monoclinic ZrO2 in P21/c, Cd on Zr's site, in the growth that favours it most by r2SCAN with HSE06 band edges (remark: further charges may be stable) => formation energy with Fermi level at valence band top (charge 0) 3.67 eV, formation energy with Fermi level at valence band top (charge -2) 6.01 eV
yttrium phosphide YP₂ in P2₁/c, #14 by r2SCAN meta-GGA => shear modulus 60.7 GPa, Young's modulus 148 GPa, Poisson ratio 0.22, density 4.21 g/cm³, hydrostatic bulk modulus 87.0 GPa, universal anisotropy index 0.07
TlCaCrF6 in Imma by r2SCAN+U => energy above hull 40 meV/atom, density 4.89 g/cm³, formation energy with spin-orbit coupling -3.174 eV/atom
Sc₂SiGeO₇ in Cm, #8 by MN12-SX => calculated smallest direct gap 6.685 eV